First-principles data

Crystal & Space group & Method & Result \\
\hline
Y2IrSn6 & Cmmm & r²SCAN & optical reflectivity R at 450 nm 48 %; optical reflectivity R at 550 nm 50 %; optical reflectivity R at 633 nm 52 %; optical reflectivity R at 650 nm 52 % \\
LiScPb2O6 & P-31m & MACE-MPA-0 (machine-learned potential) & incompressibility 123 GPa \\
Ti6MoGa & P-6m2 & r²SCAN & N_3d(E_F) of Ti in states/(eV·Ti atom) 0.96; N_4d(E_F) of Mo in states/(eV·Mo atom) 0.89; N_4s(E_F) of Ga in states/(eV·Ga atom) 0.015; N_4p(E_F) of Ga in states/(eV·Ga atom) 0.29 \\
In2Al & I4/mcm & r²SCAN & In 5s electron count per atom (filled states) 1.3; In 5s-band center vs. E_F (occupied states) -4.53 eV; In 5p electron count per atom (filled states) 1.7; In 5p-band center vs. E_F (occupied states) -3.64 eV; Al 3p electron count per atom (filled states) 2.1; Al 3p-band center vs. E_F (occupied states) -4.14 eV \\
LaCuO3 & Pnma & r²SCAN & hole effective mass along [001] 0.39 m_e; hole effective mass along a 0.43 m_e; effective hole mass parallel to b 4.2 m_e \\
Cu2CdI3Br & Cm & r²SCAN + spin-orbit coupling & SO split-off energy 0.29 eV; SOC-induced valence-band spin splitting 4 meV; valence-band linear Rashba/Dresselhaus spin-splitting coefficient 0.13 eV Å; CB spin splitting 0.00 meV; conduction-band spin-splitting constant α 0.14 eV Å \\
TaCuGe & P63/mmc & HSE06 & formation energy per atom 0.0 eV per atom \\
BaIn6Ge2 & P4/mmm & r²SCAN & optical absorption per unit volume of a small spherical particle in water between 400 and 700 nm 9.5 μm²/μm³; optical absorption per unit volume of a small spherical particle in water between 700 and 1350 nm 2.5 μm²/μm³ \\